Computed values

* Co3Rh gate on Al2O3: DFT-r2SCAN (remark: a learned potential made the glass) work function Φ of the detached electrode 4.42 eV, unrelaxed W_sep 1.60 J/m^2
* monoclinic Ga4Mn3 (C2/m, No. 12): DFT-r2SCAN enthalpy of formation -0.2 eV atom⁻¹